Rb2CuFeSe4 in Fddd, no. 70 / r²SCAN+rVV10 / energy above hull 71 meV/atom / cohesive energy 3.44 eV/atom / states at Fermi level 0.23 per eV per atom / unenhanced Sommerfeld coefficient 4.40 mJ/(mol K²) / density 4.59 g/cm³
NiCo3F8 in P1 / r²SCAN+U / isochoric heat capacity (50 K) 52 J/(mol K) / isochoric heat capacity (100 K) 132 J/(mol K) / isochoric heat capacity (200 K) 222 J/(mol K) / isochoric heat capacity (298 K) 257 J/(mol K) / isochoric heat capacity (600 K) 288 J/(mol K) / isochoric heat capacity (1000 K) 295 J/(mol K)
K2Co3AcF12 in R-3, no. 148 / r²SCAN+U / energy above hull 66 meV/atom / states at Fermi level 0.30 per eV per atom / unenhanced Sommerfeld coefficient 13.0 mJ/(mol K²) / density 4.36 g/cm³ / formation energy with spin-orbit coupling -2.943 eV/atom
WC-type OsB / PBEsol / lowest optical phonon at the zone centre (negative if imaginary) 586.8 cm⁻¹ / mean linear thermal expansion coefficient at 300 K 4.305 10⁻⁶/K / thermal expansion coefficient across the c axis at 300 K 4.448 10⁻⁶/K / thermal expansion coefficient along the c axis at 300 K 4.017 10⁻⁶/K / mean Grüneisen parameter at 300 K 1.660 / heat capacity at constant pressure at 300 K 36.98 J/(mol K)
CaMg2Co9 in R-3m, no. 166 / r2SCAN / energy above hull 86 meV/atom / cohesive energy 3.95 eV/atom / states at Fermi level 0.67 per eV per atom / unenhanced Sommerfeld coefficient 19.0 mJ/(mol K²) / density 6.32 g/cm³
La12Fe6Ga in Im-3, no. 204 / r2SCAN / energy above hull 169 meV/atom / cohesive energy 4.02 eV/atom / states at Fermi level 0.99 per eV per atom / unenhanced Sommerfeld coefficient 44.1 mJ/(mol K²) / density 6.40 g/cm³
ZnCrTeO6 in P-31c / r2SCAN / vibrational entropy (50 K) 9.0 J/(mol K) / vibrational entropy (100 K) 36.0 J/(mol K) / vibrational entropy (200 K) 97.2 J/(mol K) / vibrational entropy (298 K) 154.8 J/(mol K) / vibrational entropy (600 K) 285.3 J/(mol K) / vibrational entropy (1000 K) 393.3 J/(mol K)
BaYAgSe3 in Cmcm, no. 63 / PET-OMAD-S (machine-learned potential) / lowest optical phonon at the zone centre (negative if imaginary) 42.04 cm⁻¹ / mean linear thermal expansion coefficient at 300 K 15.87 10⁻⁶/K / mean Grüneisen parameter at 300 K 1.418 / heat capacity at constant pressure at 300 K 148.32 J/(mol K) / entropy at 298.15 K 256.62 J/(mol K)
MgZrPd2Zn2 in P-3m1 / r2SCAN / energy above hull 97 meV/atom / cohesive energy 3.58 eV/atom / states at Fermi level 0.65 per eV per atom / unenhanced Sommerfeld coefficient 9.24 mJ/(mol K²) / density 7.67 g/cm³
Mn2HfTaO8 in Cmmm, no. 65 / r²SCAN+U / energy above hull 71 meV/atom / states at Fermi level 0.15 per eV per atom / unenhanced Sommerfeld coefficient 4.2 mJ/(mol K²) / density 7.49 g/cm³ / formation energy with spin-orbit coupling -2.719 eV/atom
NiPd4Pt3 in I4/mmm, no. 139 / r2SCAN / energy above hull 35 meV/atom / cohesive energy 4.80 eV/atom / states at Fermi level 1.12 per eV per atom / unenhanced Sommerfeld coefficient 21.12 mJ/(mol K²) / density 15.16 g/cm³ / formation energy with spin-orbit coupling -0.039 eV/atom
As23S77 glass / r²SCAN+rVV10 (remark: a learned potential made the glass) / vibrational entropy at 300 K 4.03 k_B per atom / zero-point energy 40.0 meV/atom
MnCuSb2 in P-3m1, no. 164 / r2SCAN / energy above hull 45 meV/atom / cohesive energy 3.13 eV/atom / states at Fermi level 0.40 per eV per atom / unenhanced Sommerfeld coefficient 3.76 mJ/(mol K²) / density 7.43 g/cm³ / formation energy with spin-orbit coupling -0.073 eV/atom
CrRu2Ir6 in C2/m, no. 12 / PBEsol+DMFT / electronic heat capacity coefficient γ 20.403 mJ/(mol K²)
As2SO6 in P21212 / r²SCAN+rVV10 / vibrational entropy (50 K) 26.1 J/(mol K) / vibrational entropy (100 K) 63.0 J/(mol K) / vibrational entropy (200 K) 129.6 J/(mol K) / vibrational entropy (298 K) 184.5 J/(mol K) / vibrational entropy (600 K) 308.7 J/(mol K) / vibrational entropy (1000 K) 414.0 J/(mol K)
Zr2Ti2B3 in C2/m, no. 12 / PBEsol+DMFT / electronic heat capacity coefficient γ 19.516 mJ/(mol K²)